First-principles data

Calculations on tetragonal RuO2(100) on tetragonal NbP(001), coincidence cell 3 with r2SCAN+rVV10 yield a shortest distance across the interface of 1.88 Å.
Calculations on hexagonal Nb2GaC(0001) on trigonal HfS2(0001) with r2SCAN+rVV10 yield a shortest distance across the interface of 2.41 Å and an interfacial dipole shift of -0.46 eV.
Calculations on tetragonal TaTe4(100) on tetragonal BPO4(100) with r2SCAN+rVV10 yield a shortest distance across the interface of 2.94 Å and an interfacial dipole shift of 0.38 eV.
Calculations on monoclinic TaSe3(10-1) on hexagonal YInO3(11-20) with r2SCAN+rVV10 yield a shortest distance across the interface of 2.83 Å and an interfacial dipole shift of -0.06 eV.
With r2SCAN+rVV10, we obtain for tetragonal MoSi2(001) on rhombohedral InF3(10-11) a shortest distance across the interface of 1.62 Å and an interfacial dipole shift of -2.31 eV.
With r2SCAN+rVV10, we obtain for cubic ScSe(100) on trigonal CaSb2O6(10-12) a shortest distance across the interface of 1.84 Å and an interfacial dipole shift of -0.619 eV.
With r2SCAN+rVV10, we obtain for hexagonal Pd2Si(0001) on orthorhombic Ca2SnO4(010) a shortest distance across the interface of 1.63 Å and an interfacial dipole shift of -0.461 eV.
With r2SCAN+rVV10, we obtain for Pm-3n V3Sn(100) on Pnma GeS(001) a shortest distance across the interface of 2.26 Å and an interfacial dipole shift of -0.920 eV.